Ni1 Si1 Te1 [Pca2$_1$, No. 29]; r2SCAN+SOC (remark: The undoped crystal's own electrons and holes change the coefficient by 10 μV/K or more up to 10²¹ per cm³ at 300 K, up to 10²¹ at 600 K and up to 10²¹ at 900 K, and the second set's often at heavier doping and lower temperature too. Those values hang on the overlap, and on giving electrons and holes the same relaxation time. r2SCAN can close a real gap. HSE06 gives these bands no gap); undoped electrical conductivity over relaxation time along the c axis at 300 K: 38 ×10¹⁸ per Ω m s; undoped electrical conductivity over relaxation time along the c axis at 600 K: 44 ×10¹⁸ per Ω m s; undoped electrical conductivity over relaxation time along the c axis at 900 K: 52 ×10¹⁸ per Ω m s
Cu4 Fe1 Ni15 [P4/n, No. 85]; r²SCAN; B$_0$: 203 GPa